- F3InZn (Cmcm): HSE06 + SOC intrinsic carrier concentration ni at T = 600 K 3.6e+17 cm^-3, intrinsic carrier concentration ni at T = 900 K 5.1e+18 cm^-3
- RuIrGeSi (P4mm): PET-OMat-S (machine-learned potential) lowest zone-centre optic mode frequency (negative when imaginary) 49.47 1/cm